First-principles data

| formula | symmetry | theory | result |
|---|---|---|---|
| In2SbAs | I-42d | GGA-PBEsol | volume of the conventional unit cell 500.8 Å³; number of formula units Z 4 |
| ZrMoP | Pnma | r²SCAN | cell volume V (12 atoms) 192.8 Å³ |
| KNaTiF6 | P312 | GGA-PBEsol | volume of the conventional unit cell (9 atoms) 149.4 Å³ |
| Cs2ZrBr5Cl | I4mm | PET-OMAD-S (machine-learned potential) | cell volume V (18 atoms) 617.8 Å³ |
| SrSmAlO4 | I4mm | r²SCAN | conventional cell volume (Z = 2) 169.5 Å³ |
| LiFeHfTiO6 | R3 | HSE | cell volume (hexagonal axes) 320.4 Å³; number of formula units Z 3; volume per atom 10.68 Å³ |
| HfPtO4 | I41md | GGA-PBEsol | unit-cell volume (24 atoms) 279.9 Å³; volume per atom 11.66 Å³ |
| RbAsF6 | R-3 | GGA-PBE | unit cell volume (hexagonal axes) 431.9 Å³; number of atoms in the cell 24; volume per atom 18.00 Å³ |
| HfZrSn2O6 | P21/c | r2SCAN+rVV10 | unit cell volume (80 atoms) 1101 Å³ |
| HfSnO4 | I41/amd | r2SCAN+D3(BJ)-ATM | unit-cell volume 310.2 Å³; number of formula units Z 4 |
| Cu2GaScS4 | I-42m | GGA-PBEsol | unit cell volume (16 atoms) 307.5 Å³; volume per atom 19.22 Å³ |
| FeVO3 | Pnma | r2SCAN+rVV10 | unit cell volume 204.2 Å³; number of atoms in the cell 20 |
| Y2NiAs2 | P63/mmc | GGA-PBEsol | volume of the conventional unit cell 200.1 Å³; number of atoms in the cell 10 |
| HgCd3S2Te2 | P3m1 | MACE-MPA-0 (machine-learned potential) | unit cell volume 252.6 Å³; number of atoms in the cell 8 |
| NaLiNb2O6 | R3 | PET-OMAD-S+D3(BJ) (machine-learned potential) | unit cell volume (hexagonal axes) 332.4 Å³; number of atoms in the cell 30; volume per atom 11.08 Å³ |
| Al2InGaP4 | Pm | SCAN | volume of the unit cell 172.4 Å³; number of atoms in the cell 8; volume per atom 21.55 Å³ |
| MgZn3TeS3 | Cm | r2SCAN+rVV10 | unit-cell volume 354.6 Å³; number of atoms in the cell 16 |
| Y2RhZn6 | P-3m1 | GGA-PBEsol | unit cell volume (Z = 1) 152.8 Å³ |
| Lu(OH)2Br | P21/m | r2SCAN+rVV10 | cell volume (Z = 2) 145.1 Å³ |
| Ca4BiS2Br | I4/mmm | GGA-PBEsol | unit cell volume 421.9 Å³; number of atoms in the cell 16; volume per atom 26.37 Å³ |
| URe2B2C | Immm | r²SCAN | unit cell volume 150.7 Å³; number of atoms in the cell 12; volume per atom 12.56 Å³ |
| Re3Ir5 | Pmm2 | MACE-MPA-0 (machine-learned potential) | cell volume 116.5 Å³; number of atoms in the cell 8 |
| MgCu2Ga | C2/m | PET-OMAD-S (machine-learned potential) | volume of the conventional unit cell 110.6 Å³; number of formula units Z 2 |
| RbKOs2O8 | I-4m2 | r²SCAN | unit cell volume 487.2 Å³; number of atoms in the cell 24 |
| V3WC4 | Pm-3m | GGA-PBE | volume of the conventional unit cell 75.53 Å³; number of formula units Z 1 |
| Lu5Sn3O | P63/mcm | r2SCAN+rVV10 | unit-cell volume 396.9 Å³; number of formula units Z 2 |
| TiZrN2 | P-6m2 | DFT-LDA | volume of the conventional unit cell (4 atoms) 41.50 Å³ |
| Mg4SnGeSi2N8 | P1 | r²SCAN | unit-cell volume 186.3 Å³; number of formula units Z 1 |
| rock-salt ScSb | Fm-3m | r2SCAN+rVV10 | cell volume 201.2 Å³; number of formula units Z 4 |
| Mg2Hg4S2Te3Se | P1 | HSE | volume of the unit cell 361.4 Å³; number of atoms in the cell 12 |
| La2Ni2I | P-6m2 | MACE-MPA-0 (machine-learned potential) | unit-cell volume (5 atoms) 133.3 Å³ |
| TaNb2TiC4 | P3m1 | BEEF-vdW | volume of the unit cell 102.3 Å³; number of atoms in the cell 8 |